Calculated properties

Si2ZrGeO8 (I-42m) by MACE-MPA-0 (machine-learned potential) -> unit cell volume (24 atoms) 246.4 Å³
titanium(IV) oxide-B by PBEsol -> unit cell volume (24 atoms) 282.6 Å³, volume per atom 11.77 Å³
Ag5Cu2 (I4/mmm) by EAM (force field) -> unit cell volume 221.4 Å³, number of atoms in the cell 14, volume per atom 15.82 Å³
ordered HgSe0.8Te0.2 (R3m) by GAM -> unit cell volume (hexagonal axes) 1024 Å³, number of atoms in the cell 30
K3AtBr2 (P-3m1) by r2SCAN+rVV10 -> unit cell volume 230.8 Å³, number of atoms in the cell 6, volume per atom 38.47 Å³
Hg-1201 (P4/mmm) by r2SCAN -> unit cell volume (8 atoms) 145.5 Å³
Cd2IP (P3m1) by LDA -> unit cell volume 117.6 Å³, number of formula units Z 1
CLiTl (F-43m) by r2SCAN -> unit cell volume (Z = 4) 171.2 Å³
B1 scandium monosulphide by WC -> unit cell volume 137.0 Å³, number of formula units Z 4, volume per atom 17.13 Å³
Ag4NiRh (I422) by optB86b-vdW -> unit cell volume 196.2 Å³, number of atoms in the cell 12
Sc2MoB5 (Cmcm) by r2SCAN -> unit cell volume (32 atoms) 319.0 Å³
CdNaSb (P4/nmm) by PBEsol -> unit cell volume 161.0 Å³, number of atoms in the cell 6